Calculations on the potassium silver selenide KAgSe (P4/nmm) with HSE06+SOC yield an electrical conductivity per relaxation time σ/τ of the undoped material at 900 K of 0.0015 ×10¹⁸ per Ω m s.
With r2SCAN+SOC, we obtain for the barium gallium tin hydride BaGaSnH (P3m1) (remark: The undoped crystal's own electrons and holes change the coefficient by 10 μV/K or more up to 10¹⁸ per cm³ at 600 K and up to 10¹⁹ at 900 K, and the second set's often at heavier doping and lower temperature too. Those values hang on the gap, and on giving electrons and holes the same relaxation time. r2SCAN usually makes a gap too narrow. HSE06 gives these bands a gap of 0.69 eV) an electrical conductivity per relaxation time σ/τ of the undoped material at room temperature of 0.00019 ×10¹⁸ per Ω m s, an electrical conductivity per relaxation time σ/τ of the undoped material at 600 K of 0.032 ×10¹⁸ per Ω m s and an electrical conductivity per relaxation time σ/τ of the undoped material at 900 K of 0.28 ×10¹⁸ per Ω m s.
With r2SCAN+SOC, we obtain for Cu2GeS2Se2Zn (Fmm2) (remark: The undoped crystal's own electrons and holes change the coefficient by 10 μV/K or more up to 10¹⁸ per cm³ at 600 K and up to 10¹⁹ at 900 K, and the second set's often at heavier doping and lower temperature too. Those values, of which some even have their sign reversed, hang on the gap, and on giving electrons and holes the same relaxation time. r2SCAN usually makes a gap too narrow. HSE06 gives these bands a gap of 1.13 eV) an electrical conductivity per relaxation time σ/τ of the undoped material at room temperature of 0.00059 ×10¹⁸ per Ω m s, an electrical conductivity per relaxation time σ/τ of the undoped material at 600 K of 0.081 ×10¹⁸ per Ω m s and an electrical conductivity per relaxation time σ/τ of the undoped material at 900 K of 0.58 ×10¹⁸ per Ω m s.
Calculations on ZrGeSe3S (Cmc21) with HSE06+SOC yield an electrical conductivity per relaxation time σ/τ of the undoped material at 600 K of 3.2e-05 ×10¹⁸ per Ω m s and an electrical conductivity per relaxation time σ/τ of the undoped material at 900 K of 0.0032 ×10¹⁸ per Ω m s.
Calculations on double half-Heusler InNi2SbTi2 with HSE06+SOC yield an undoped electrical conductivity over relaxation time along the a axis at room temperature of 5.6e-05 ×10¹⁸ per Ω m s, an undoped electrical conductivity over relaxation time along the a axis at 600 K of 0.053 ×10¹⁸ per Ω m s, an undoped electrical conductivity over relaxation time along the a axis at 900 K of 0.64 ×10¹⁸ per Ω m s, a relaxation-time-normalized electrical conductivity of the undoped crystal parallel to the c axis at room temperature of 5e-05 ×10¹⁸ per Ω m s, a relaxation-time-normalized electrical conductivity of the undoped crystal parallel to the c axis at 600 K of 0.051 ×10¹⁸ per Ω m s and a relaxation-time-normalized electrical conductivity of the undoped crystal parallel to the c axis at 900 K of 0.61 ×10¹⁸ per Ω m s.
With r2SCAN+SOC, we obtain for BiRhS (P213) (remark: The undoped crystal's own electrons and holes change the coefficient by 10 μV/K or more up to 10¹⁹ per cm³ at 600 K and up to 10²⁰ at 900 K, and the second set's often at heavier doping and lower temperature too. Those values hang on the gap, and on giving electrons and holes the same relaxation time. r2SCAN usually makes a gap too narrow. HSE06 gives these bands a gap of 0.74 eV) an electrical conductivity per relaxation time σ/τ of the undoped material at room temperature of 0.0011 ×10¹⁸ per Ω m s, an electrical conductivity per relaxation time σ/τ of the undoped material at 600 K of 0.24 ×10¹⁸ per Ω m s and an electrical conductivity per relaxation time σ/τ of the undoped material at 900 K of 1.8 ×10¹⁸ per Ω m s.
With r2SCAN+SOC, we obtain for AgBi2Se3Cl (P21/m) (remark: The undoped crystal's own electrons and holes change the coefficient by 10 μV/K or more up to 10¹⁸ per cm³ at 600 K and up to 10¹⁹ at 900 K, and the second set's often at heavier doping and lower temperature too. Those values hang on the gap, and on giving electrons and holes the same relaxation time. r2SCAN usually makes a gap too narrow. HSE06 gives these bands a gap of 0.81 eV) a σ/τ (no doping, third principal direction, T = 300 K) of 9.4e-05 ×10¹⁸ per Ω m s, a σ/τ (no doping, third principal direction, T = 600 K) of 0.042 ×10¹⁸ per Ω m s and a σ/τ (no doping, third principal direction, T = 900 K) of 0.40 ×10¹⁸ per Ω m s.
Calculations on Ba3C3N3Rh (P6_3/m) with r2SCAN+SOC (remark: The undoped crystal's own electrons and holes change the coefficient by 10 μV/K or more up to 10¹⁹ per cm³ at 600 K and up to 10²⁰ at 900 K, and the second set's often at heavier doping and lower temperature too. Those values, of which some even have their sign reversed, hang on the gap, and on giving electrons and holes the same relaxation time. r2SCAN usually makes a gap too narrow. HSE06 gives these bands a gap of 0.97 eV) yield an undoped electrical conductivity over relaxation time along the a axis at room temperature of 8e-05 ×10¹⁸ per Ω m s, an undoped electrical conductivity over relaxation time along the a axis at 600 K of 0.043 ×10¹⁸ per Ω m s, an undoped electrical conductivity over relaxation time along the a axis at 900 K of 0.41 ×10¹⁸ per Ω m s, a relaxation-time-normalized electrical conductivity of the undoped crystal parallel to the c axis at room temperature of 7.4e-05 ×10¹⁸ per Ω m s, a relaxation-time-normalized electrical conductivity of the undoped crystal parallel to the c axis at 600 K of 0.042 ×10¹⁸ per Ω m s and a relaxation-time-normalized electrical conductivity of the undoped crystal parallel to the c axis at 900 K of 0.42 ×10¹⁸ per Ω m s.
Calculations on the K-Pt compound K2Pt (Fm-3m) with r2SCAN+SOC (remark: The undoped crystal's own electrons and holes change the coefficient by 10 μV/K or more up to 10¹⁸ per cm³ at 600 K and up to 10²⁰ at 900 K, and the second set's often at heavier doping and lower temperature too. Those values, of which some even have their sign reversed, hang on the gap, and on giving electrons and holes the same relaxation time. HSE06 gives these bands a gap of 1.79 eV; The holes are so heavy that they may hop rather than move in bands, which the calculation assumes) yield an electrical conductivity per relaxation time σ/τ of the undoped material at 900 K of 0.057 ×10¹⁸ per Ω m s.
With HSE06+SOC, we obtain for Ag2In2Se3Te (C2) an electrical conductivity per relaxation time σ/τ of the undoped material at 600 K of 0.00078 ×10¹⁸ per Ω m s and an electrical conductivity per relaxation time σ/τ of the undoped material at 900 K of 0.024 ×10¹⁸ per Ω m s.
Calculations on SrMg5Sb4 (P-3m1) with r2SCAN+SOC (remark: The undoped crystal's own electrons and holes change the coefficient by 10 μV/K or more up to 10¹⁸ per cm³ at 600 K and up to 10¹⁹ at 900 K, and the second set's often at heavier doping and lower temperature too. Those values hang on the gap, and on giving electrons and holes the same relaxation time. r2SCAN usually makes a gap too narrow. HSE06 gives these bands a gap of 0.71 eV) yield an electrical conductivity per relaxation time σ/τ of the undoped material at 600 K of 0.011 ×10¹⁸ per Ω m s and an electrical conductivity per relaxation time σ/τ of the undoped material at 900 K of 0.16 ×10¹⁸ per Ω m s.
Calculations on ordered SnSe0.5S1.5 (Cm) with r2SCAN+SOC (remark: The undoped crystal's own electrons and holes change the coefficient by 10 μV/K or more up to 10¹⁸ per cm³ at 900 K, and the second set's often at heavier doping and lower temperature too. Those values hang on the gap, and on giving electrons and holes the same relaxation time. r2SCAN usually makes a gap too narrow. HSE06 gives these bands a gap of 1.79 eV) yield an electrical conductivity per relaxation time σ/τ of the undoped material at 900 K of 0.0048 ×10¹⁸ per Ω m s.
With HSE06+SOC, we obtain for the strontium zinc phosphide Sr3Zn2P4 (C2/m) a σ/τ (no doping, third principal direction, T = 300 K) of 0.0016 ×10¹⁸ per Ω m s, a σ/τ (no doping, third principal direction, T = 600 K) of 0.042 ×10¹⁸ per Ω m s and a σ/τ (no doping, third principal direction, T = 900 K) of 0.12 ×10¹⁸ per Ω m s.
Calculations on Mg6Sn2Si (Immm) with HSE06+SOC yield an undoped electrical conductivity over relaxation time along the a axis at room temperature of 0.017 ×10¹⁸ per Ω m s, an undoped electrical conductivity over relaxation time along the a axis at 600 K of 0.75 ×10¹⁸ per Ω m s, an undoped electrical conductivity over relaxation time along the a axis at 900 K of 3.7 ×10¹⁸ per Ω m s, a σbb/τ at zero doping and T = 300 K of 0.0089 ×10¹⁸ per Ω m s, a σbb/τ at zero doping and T = 600 K of 0.51 ×10¹⁸ per Ω m s and a σbb/τ at zero doping and T = 900 K of 2.7 ×10¹⁸ per Ω m s.
Calculations on AsSc3Te3 (P2_1/m) with r2SCAN+SOC (remark: The undoped crystal's own electrons and holes change the coefficient by 10 μV/K or more up to 10²⁰ per cm³ at 300 K, up to 10²¹ at 600 K and up to 10²¹ at 900 K, and the second set's often at heavier doping and lower temperature too. Those values, of which some even have their sign reversed, hang on the overlap, and on giving electrons and holes the same relaxation time. r2SCAN can close a real gap) yield a σ/τ (no doping, third principal direction, T = 300 K) of 28 ×10¹⁸ per Ω m s, a σ/τ (no doping, third principal direction, T = 600 K) of 30 ×10¹⁸ per Ω m s and a σ/τ (no doping, third principal direction, T = 900 K) of 31 ×10¹⁸ per Ω m s.
With r2SCAN+SOC, we obtain for α-B (R-3m) an undoped electrical conductivity over relaxation time along the a axis at 900 K of 0.0010 ×10¹⁸ per Ω m s and a relaxation-time-normalized electrical conductivity of the undoped crystal parallel to the c axis at 900 K of 0.00015 ×10¹⁸ per Ω m s.